FeIrO5 (P-1)
functional: hybrid DFT (HSE06)
theoretical bandgap energy: 0.00 eV

SrCaSF2 (I4mm), 1 + 1 superlattice
functional: DFT (LDA)
theoretical bandgap energy: 3.18 eV

Na2CaCeTe4 (P2/m, #10)
functional: hybrid DFT (HSE06)
theoretical bandgap energy: 1.18 eV

Hf3TiSe8 (R-3m, #166), at 4.5 gigapascals
functional: HSE06+D3(BJ)
remark: doubtful
theoretical bandgap energy: 0.28 eV

YAgAl (P-62m, #189), in the unit cell of YCuAl
functional: HSE03+SOC
theoretical bandgap energy: 0.00 eV

ZrTi3Si3Ge (Pm), +5.4% shear strain between [100] and [010]
functional: LAK
theoretical bandgap energy: 0.00 eV

Ti9SnO20 (I-4)
functional: TASK
theoretical bandgap energy: 3.16 eV

Co3Rh2Ga8 (Cmmm)
functional: DFT (r2SCAN)
theoretical bandgap energy: 0.00 eV